* Zn6AuNi (space group P4/mmm): DFT (r2SCAN) shortest Ni–Zn distance 2.60 Å, Zn–Zn nearest-neighbor distance 2.60 Å, shortest Au–Zn distance 2.68 Å
* Ti5ZnBi2 (space group I4/mcm): DFT (r2SCAN) Ti–Ti nearest-neighbor distance 2.62 Å, Zn–Zn nearest-neighbor distance 2.62 Å, shortest Ti–Zn distance 2.73 Å, shortest Ti–Bi distance 2.80 Å